Simulation summary

With G0W0+BSE, we obtain for Li₂H₆PtO₆ [P-3] (ε_biax = -1.5% in the (0001) plane) a refractive index at 589 nm with excitons of 1.824.